Simulation summary

Task: estimate the HSE06+D3 result for Al2TeS4 (C2/m) (on the lattice of In2TeS4).
Answer: compression modulus 8 GPa

Task: estimate the DFT-HSE06 result for YCu4Zn2 (I4/mmm) (+0.75% biaxial strain in the (001) plane).
Answer: lowest optical-branch frequency at the BZ center (negative for an imaginary mode) 95.35 cm⁻¹

Q: What does DFT-r2SCAN give for YRh5 on Si(001)?
A: The interface energy per unit area is -2.96 J m-2.

Q: What does r²SCAN+U+rVV10 give for C2H10F4MoN2O2 (#2)?
A: The principal EFG component Vzz at the Mo site is -10.3 ×10²¹ V/m², the EFG asymmetry (Mo) is 0.86, the absolute value of the nuclear quadrupole coupling constant of molybdenum is 5.50 MHz and the position of the highest-frequency peak in the molybdenum NQR spectrum is 1.49 MHz.

Q: What does DFT-PBEsol give for YGaAlN3 (P63mc)?
A: The compression modulus is 149 GPa.

Q: What does RPBE give for B32 LiIn (remark: from a calculation that gave no moduli)?
A: The C11 is 29.8 GPa, the C12 is 28.9 GPa, the C13 is 28.9 GPa, the C33 is 29.8 GPa, the C44 is 21.5 GPa and the C66 is 21.5 GPa.
As measured, it has a C11 of 55.89 GPa (single crystal, 293 K, ultrasonic), a C12 of 41.69 GPa (single crystal, 293 K, ultrasonic) and a C44 of 26.36 GPa (single crystal, 293 K, ultrasonic).

Q: What does DFT-r2SCAN give for Cs3RbMg2Pb2 (#6)?
A: The formation energy relative to the convex hull is 2 meV/atom, the cohesive energy per atom is 1.72 eV/atom, the volumetric mass density is 4.10 g/cm3 and the formation enthalpy with spin-orbit coupling is -0.258 eV/atom.

Task: estimate the DFT-r2SCAN result for Ag4SF (#2).
Answer: elastic stiffness C44 16.6 GPa, elastic stiffness C55 14.6 GPa, elastic stiffness C66 14.2 GPa, elastic stiffness C14 1.4 GPa, elastic stiffness C15 -4.6 GPa and elastic stiffness C16 1.1 GPa

Task: estimate the rVV10 result for a freestanding sheet of NiCO5 (#1) (1 monolayer) (remark: doubtful: the run may have ended in a false, metastable or unconverged electronic or spin state).
Answer: direction-averaged hole mass mh (harmonic mean) 1.915 m_0 and largest atomic spin magnetic moment 1.092 μ_B

Task: estimate the DFT-r2SCAN result for the Nb 3d photoelectron line of Ca2CrNbO6 (#14) (reference: niobium, in space group 229).
Answer: core-level-to-VBM binding energy difference 205.69 eV, core-electron binding energy shift (ΔCEBE) 3.39 eV, initial-state component of the XPS chemical shift 1.87 eV and screening correction to the initial-state core-level shift 1.51 eV

Q: What does DFT-r2SCAN give for Hf4MoPd3 (P4/mmm)?
A: The intraband plasma frequency is 4.72 eV, the Fermi velocity vF (rms) is 4.22 ×10⁵ m/s, the electrical resistivity times electron MFP is 10.0 ×10⁻¹⁶ Ω m², the lowest plasma frequency ωp is 4.36 eV, the largest intraband plasma frequency is 4.90 eV and the product of bulk resistivity and mean free path (ρ0λ) along the optimal axis is 9.33 ×10⁻¹⁶ Ω m².

Task: estimate the r²SCAN+rVV10 result for a P-62m palladium silicide (11-21)/P42/mnm zinc fluoride (101) stack.
Answer: minimum distance across the interface d_min 1.78 Å and dipole-induced potential shift at the interface -0.184 eV

Q: What does WC give for V4CoNi4 (I4/mmm)?
A: The near-Fermi-level density of states (DOS, window half-width ≈ 0.2 eV) is 1.377 states/eV per atom.

Task: estimate the HSE03 result for the (110) surface of Ti2VFe (P4/mmm) (4.1 Å film) (remark: doubtful: it includes the strain energy of another functional's geometry).
Answer: surface formation energy 2.3 J m-2

Task: estimate the r²SCAN+rVV10 result for I4mm BaSrTi2O6(100) [perovskite (110)] on F-43m BP(110).
Answer: W_sep 1.71 J m-2, minimum distance across the interface d_min 1.46 Å and dipole-induced potential shift at the interface -1.86 eV

Task: estimate the DFT-r2SCAN result for MgTiN2 (#166) (remark: has imaginary modes).
Answer: frequency of the most unstable phonon mode -99 cm⁻¹, highest phonon frequency ω_max 722 cm⁻¹ and maximum longitudinal phonon frequency at the Gamma point 710 cm⁻¹